Calculated properties

Calculations on SrCrMoO6 (Cm) with MACE-MPA-0 (machine-learned potential) yield a B0 of 33 GPa. Calculations on Hf4GaSnC2 (P-6m2) with DFT-r2SCAN yield an average QTAIM charge of Hf of 1.66 e, an average QTAIM charge of Ga of -1.11 e, an average QTAIM charge of Sn of -0.98 e and an average QTAIM charge of C of -2.27 e. Calculations on Ti4NiZn (P4/mmm) with DFT-r2SCAN yield an average QTAIM charge of Ni of -1.46 e and an average QTAIM charge of Zn of -1.09 e. With isotropic Eliashberg theory in r2SCAN, we obtain for ScZr3N3 (Cm) (spin-orbit: if heavy) a superconducting critical temperature Tc (isotropic Migdal–Eliashberg, r2SCAN, with any spin–orbit coupling correction) of 0.1 K. With DFT-r2SCAN, we obtain for a dilute Sn solute in CaAu3Ga (Pa-3) (remark: it replaces Ga; with a chemical potential of -0.59 eV for the replaced atom) a heat of solution with respect to the pure elemental solute of -0.09 eV. With DFT-r2SCAN, we obtain for Pr2Ti2O7 (P21) a C46 of 1.3 GPa. Calculations on CaSn4Te5 (I4/m) with r2SCAN+rVV10 yield a cell volume per atom of 32.0 A^3/atom. With the RPA on formation and cohesion (on r2SCAN's orbitals), we obtain for HfRh3 (Pm-3m) a cohesive energy E_coh from ACFDT-RPA of 6.58 eV atom⁻¹ and a RPA energy of formation ΔEf of -0.75 eV atom⁻¹.